Calculated properties

Ba2Pd4SnGe3 [P-4m2] | r2SCAN meta-GGA | barium 5d density of states at the Fermi energy per eV per barium atom: 0.52 | palladium 4d density of states at the Fermi energy per eV per palladium atom: 0.30 | tin 5s density of states at the Fermi energy per eV per tin atom: 0.048 | tin 5p density of states at the Fermi energy per eV per tin atom: 0.53 | germanium 4s density of states at the Fermi energy per eV per germanium atom: 0.046 | germanium 4p density of states at the Fermi energy per eV per germanium atom: 0.70
rhodium monohydride (RhH) [No. 225] | r2SCAN meta-GGA | rhodium 4d density of states at the Fermi energy per eV per rhodium atom: 0.93 | hydrogen 1s density of states at the Fermi energy per eV per hydrogen atom: 0.035
Hg2PaF6 [P-31m] | r2SCAN meta-GGA | mercury 5d density of states at the Fermi energy per eV per mercury atom: 0.009 | protactinium 6d density of states at the Fermi energy per eV per protactinium atom: 0.005 | protactinium 5f density of states at the Fermi energy per eV per protactinium atom: 0.007 | fluorine 2p density of states at the Fermi energy per eV per fluorine atom: 0.008
intermetallic YAuZn2 [No. 63] | r2SCAN meta-GGA | yttrium 4d density of states at the Fermi energy per eV per yttrium atom: 1.21 | gold 5d density of states at the Fermi energy per eV per gold atom: 0.070 | zinc 3d density of states at the Fermi energy per eV per zinc atom: 0.011
SrNi4Si2 [I4/mcm] | r2SCAN meta-GGA | strontium 4d density of states at the Fermi energy per eV per strontium atom: 0.30 | nickel 3d density of states at the Fermi energy per eV per nickel atom: 0.59 | silicon 3p density of states at the Fermi energy per eV per silicon atom: 0.38
iron neptunium nitride FeNp2N3 [No. 71] | r2SCAN meta-GGA | iron 3d density of states at the Fermi energy per eV per iron atom: 0.83 | neptunium 6d density of states at the Fermi energy per eV per neptunium atom: 0.15 | neptunium 5f density of states at the Fermi energy per eV per neptunium atom: 1.04 | nitrogen 2p density of states at the Fermi energy per eV per nitrogen atom: 0.10
intermetallic BaPd2Ag [No. 166] | r2SCAN meta-GGA | barium 5d density of states at the Fermi energy per eV per barium atom: 0.29 | palladium 4d density of states at the Fermi energy per eV per palladium atom: 0.17 | silver 4d density of states at the Fermi energy per eV per silver atom: 0.048
zirconium gold oxide Zr2AuO [No. 63] | r2SCAN meta-GGA | zirconium 4d density of states at the Fermi energy per eV per zirconium atom: 0.82 | gold 5d density of states at the Fermi energy per eV per gold atom: 0.096 | oxygen 2p density of states at the Fermi energy per eV per oxygen atom: 0.10
hafnium tantalum boride HfTa2B4 [No. 71] | r2SCAN meta-GGA | hafnium 5d density of states at the Fermi energy per eV per hafnium atom: 0.12 | tantalum 5d density of states at the Fermi energy per eV per tantalum atom: 0.29 | boron 2p density of states at the Fermi energy per eV per boron atom: 0.047
bismuth nickel osmium oxide Bi2NiOsO8 [No. 2] | r2SCAN+U | bismuth 6s density of states at the Fermi energy per eV per bismuth atom: 0.013 | bismuth 6p density of states at the Fermi energy per eV per bismuth atom: 0.008 | nickel 3d density of states at the Fermi energy per eV per nickel atom: 0.007 | osmium 5d density of states at the Fermi energy per eV per osmium atom: 0.038 | oxygen 2p density of states at the Fermi energy per eV per oxygen atom: 0.014
intermetallic Ca8Pd2Pt [No. 8] | r2SCAN meta-GGA | calcium 3d density of states at the Fermi energy per eV per calcium atom: 0.35 | palladium 4d density of states at the Fermi energy per eV per palladium atom: 0.065 | platinum 5d density of states at the Fermi energy per eV per platinum atom: 0.071
intermetallic YZrZn4 [No. 47] | r2SCAN meta-GGA | yttrium 4d density of states at the Fermi energy per eV per yttrium atom: 1.13 | zirconium 4d density of states at the Fermi energy per eV per zirconium atom: 1.76 | zinc 3d density of states at the Fermi energy per eV per zinc atom: 0.019
Au5In2Sb2 [P-1] | r2SCAN meta-GGA | gold 5d density of states at the Fermi energy per eV per gold atom: 0.084 | indium 5s density of states at the Fermi energy per eV per indium atom: 0.13 | indium 5p density of states at the Fermi energy per eV per indium atom: 0.36 | antimony 5s density of states at the Fermi energy per eV per antimony atom: 0.052 | antimony 5p density of states at the Fermi energy per eV per antimony atom: 0.59
intermetallic Sc12IrIn3 [No. 123] | r2SCAN meta-GGA | scandium 3d density of states at the Fermi energy per eV per scandium atom: 0.83 | iridium 5d density of states at the Fermi energy per eV per iridium atom: 0.31 | indium 5s density of states at the Fermi energy per eV per indium atom: 0.008 | indium 5p density of states at the Fermi energy per eV per indium atom: 0.27
intermetallic Ti3MoRh [No. 63] | r2SCAN meta-GGA | titanium 3d density of states at the Fermi energy per eV per titanium atom: 0.84 | molybdenum 4d density of states at the Fermi energy per eV per molybdenum atom: 0.34 | rhodium 4d density of states at the Fermi energy per eV per rhodium atom: 0.17
magnesium ruthenium boride MgRuB4 [No. 55] | r2SCAN meta-GGA | ruthenium 4d density of states at the Fermi energy per eV per ruthenium atom: 1.02 | boron 2p density of states at the Fermi energy per eV per boron atom: 0.15
barium silver gallium germanide BaAgGa2Ge [No. 44] | r2SCAN meta-GGA | barium 5d density of states at the Fermi energy per eV per barium atom: 0.30 | silver 4d density of states at the Fermi energy per eV per silver atom: 0.061 | gallium 4s density of states at the Fermi energy per eV per gallium atom: 0.045 | gallium 4p density of states at the Fermi energy per eV per gallium atom: 0.26 | germanium 4s density of states at the Fermi energy per eV per germanium atom: 0.026 | germanium 4p density of states at the Fermi energy per eV per germanium atom: 0.31
intermetallic Y5Ga2Sn [No. 140] | r2SCAN meta-GGA | yttrium 4d density of states at the Fermi energy per eV per yttrium atom: 0.80 | gallium 4s density of states at the Fermi energy per eV per gallium atom: 0.019 | gallium 4p density of states at the Fermi energy per eV per gallium atom: 0.22 | tin 5s density of states at the Fermi energy per eV per tin atom: 0.005 | tin 5p density of states at the Fermi energy per eV per tin atom: 0.059
intermetallic Ca5YGa6 [No. 71] | r2SCAN meta-GGA | calcium 3d density of states at the Fermi energy per eV per calcium atom: 0.31 | yttrium 4d density of states at the Fermi energy per eV per yttrium atom: 0.63 | gallium 4s density of states at the Fermi energy per eV per gallium atom: 0.042 | gallium 4p density of states at the Fermi energy per eV per gallium atom: 0.46
intermetallic MgZr9In2 [No. 123] | r2SCAN meta-GGA | zirconium 4d density of states at the Fermi energy per eV per zirconium atom: 1.05 | indium 5s density of states at the Fermi energy per eV per indium atom: 0.017 | indium 5p density of states at the Fermi energy per eV per indium atom: 0.19